First-principles data

rhombohedral SnSi3O6 (R3, No. 146), R3 order with 54% unlike pairs; RPA@r²SCAN; E_rel (reference: R3 ordering, 46% unlike pairs): -472.7 meV/atom